r²SCAN predicts that MgAl2Si2 (space group P-3m1) has a magnetic moment of 0.00 μB per formula unit.
r²SCAN predicts that Nb3InC2 (space group P6_3/mmc) has a total magnetic moment of 0.00 μB per formula unit.
r²SCAN+rVV10 predicts that LiCu2SbS4 (space group I-42m) has a magnetic moment of 0.00 μB per formula unit.
r²SCAN+rVV10 predicts that CaIn2F8 (space group C2/m) has a net magnetic moment per f.u. of 0.00 μ_B.
LDA predicts that MnNiGe4 (space group P4/mmm) (remark: another spin order may be lower) has a net moment per formula unit of 2.62 μB.
HSE06 gives rhombohedral LaAlO3 (space group R-3c) a total spin moment of 0.00 μB/formula unit.
r²SCAN gives K2MnCr2Se6 (space group C2/m) (remark: the magnetic order is undecided) a magnetic moment per formula unit of 9.00 μB.
HSE06 gives MnIn (space group P4/mmm) (remark: other calculations of this phase find no net moment) a total magnetic moment of 4.29 μB/formula unit.
r²SCAN+U gives Cs2TlFeF6 (space group Fm-3m) a total spin moment of 0.00 μB/formula unit.
PBEsol gives Cr3Ge5Se2Te6 (space group Cm) (remark: another spin order may be lower) a net moment of 12.02 μB/formula unit.
r²SCAN predicts that WCu3Si8P12 (space group P1) has a magnetic moment of 0.00 μB per formula unit.
r²SCAN predicts that TaNb2Mn3C (space group Fdd2) has a magnetic moment per formula unit of 2.23 μB.
r²SCAN gives Ni3Ge2 (space group P6_3/m) a total spin moment of 0.00 μB per formula unit.
HSE06 predicts that EuPtGe3 (space group I4mm) (remark: other calculations of this phase find no net moment) has a magnetic moment per formula unit of 6.92 μB.
r²SCAN gives BaSr2Mn3O9 (space group P6_3/mmc) a magnetic moment of 0.00 μB per formula unit.
r²SCAN+rVV10 predicts that Co(OH)2 (space group Cmc21) has a net moment per formula unit of 0.00 μB.